When rhombohedral MnCr2VTe6 (space group R-3) is calculated with r2SCAN with spin-orbit coupling in second variation, the orbital moment of the most magnetic atom in r2SCAN is 0.036 μB.
We ran r2SCAN with spin-orbit coupling in second variation on hexagonal KCr2OsO6 (space group P6_322) and found that its orbital moment of the most magnetic atom in r2SCAN is -0.024 μB.